Calculated properties

Formula	Functional	Computed height of the onset of absorption above the band gap [eV]	Birefringence at 589 nm	Refractive index at 589 nm	experimental value
Rh2O3(II)-type aluminum oxide	an independent-particle absorption spectrum (r2SCAN, shifted to HSE06's gap)	0.05	0.003	1.75	Al2O3 (phase not stated): size of the birefringence 0.008; Al2O3 (sapphire, R-3c): refractive index 1.76 (birefringent)